First-principles data

Task: estimate the hybrid DFT (HSE06) result for NaGdO2 [I41/amd].
Answer: calculated band gap 5.41 eV

Task: estimate the hybrid DFT (HSE06) result for orthorhombic Sr₉La₆Al₆Tc₄O₃₅ [Immm, no. 71].
Answer: calculated band gap 3.19 eV

Q: What does hybrid DFT (HSE06) give for triclinic Mo₅Si₆O₂₇ [P1̄, no. 2]?
A: The calculated band gap is 2.81 eV.

Task: estimate the hybrid DFT (HSE06) result for trigonal PbNiUO₆ [P312, no. 149].
Answer: calculated band gap 2.39 eV